Computed values

compound, space group, functional, mean Bader charge on silicon atoms [e], mean Bader charge on bismuth atoms [e], mean Bader charge on phosphorus atoms [e]
SiBiP, Pc, r2SCAN+rVV10, 1.46, 0.11, -1.57